Simulation summary

compound; space group; method; remark; intrinsic σ/τ at room temperature [×10¹⁸ per Ω m s]; intrinsic σ/τ at 600 K [×10¹⁸ per Ω m s]; intrinsic σ/τ at 900 K [×10¹⁸ per Ω m s]
ScPt2Si; No. 63; r²SCAN + SOC; The undoped crystal's own electrons and holes change the coefficient by 10 μV/K or more up to 10²¹ per cm³ at 300 K, up to 10²¹ at 600 K and up to 10²¹ at 900 K, and the second set's often at heavier doping and lower temperature too. Those values hang on the overlap, and on giving electrons and holes the same relaxation time; 260; 260; 260